Task: estimate the r2SCAN+rVV10 result for GaBa2AsO (P21/m, #11).
Answer: isochoric heat capacity (50 K) 52.5 J/(mol K), isochoric heat capacity (100 K) 87.5 J/(mol K), isochoric heat capacity (200 K) 110.0 J/(mol K), isochoric heat capacity (298 K) 117.0 J/(mol K), isochoric heat capacity (600 K) 122.5 J/(mol K) and isochoric heat capacity (1000 K) 124.0 J/(mol K)

Q: What does r²SCAN give for GaIn2Au4Ba (R-3m, #166)?
A: The energy above hull is 125 meV/atom, the cohesive energy is 3.33 eV/atom, the states at Fermi level is 0.32 per eV per atom, the unenhanced Sommerfeld coefficient is 6.08 mJ/(mol K²), the density is 10.92 g/cm³ and the formation energy with spin-orbit coupling is -0.406 eV/atom.

Task: estimate the r²SCAN result for ScCo2Si2 (I4/mmm).
Answer: energy above hull 0.0 meV/atom, cohesive energy 5.28 eV/atom, states at Fermi level 0.42 per eV per atom, unenhanced Sommerfeld coefficient 4.90 mJ/(mol K²) and density 5.43 g/cm³

Task: estimate the r²SCAN result for Hf4CoGa (I422).
Answer: energy above hull 92 meV/atom, cohesive energy 5.78 eV/atom, states at Fermi level 0.73 per eV per atom, unenhanced Sommerfeld coefficient 10.38 mJ/(mol K²), density 12.48 g/cm³ and formation energy with spin-orbit coupling -0.283 eV/atom

Task: estimate the r2SCAN+rVV10 result for ZrPa3K4Te8 (R-3m, #166).
Answer: energy above hull 38 meV/atom, cohesive energy 4.30 eV/atom, states at Fermi level 0.49 per eV per atom, unenhanced Sommerfeld coefficient 18.4 mJ/(mol K²), density 5.93 g/cm³ and formation energy with spin-orbit coupling -1.146 eV/atom

Task: estimate the r²SCAN result for Ga2Zn2Ca (I4/mmm, #139).
Answer: energy above hull 38 meV/atom, cohesive energy 2.51 eV/atom, states at Fermi level 0.33 per eV per atom, unenhanced Sommerfeld coefficient 3.85 mJ/(mol K²) and density 5.48 g/cm³

Task: estimate the PBEsol+DMFT result for Fe3DyB2 (P6/mmm, #191) (shear strain of +2.25% between the [11-20] and [0001] directions).
Answer: electronic heat capacity coefficient γ 27.966 mJ/(mol K²)

Q: What does r²SCAN give for Pt12MnY3 (P4/mmm, #123)?
A: The energy above hull is 16 meV/atom, the cohesive energy is 6.14 eV/atom, the states at Fermi level is 0.80 per eV per atom, the unenhanced Sommerfeld coefficient is 30.2 mJ/(mol K²), the density is 16.59 g/cm³ and the formation energy with spin-orbit coupling is -0.864 eV/atom.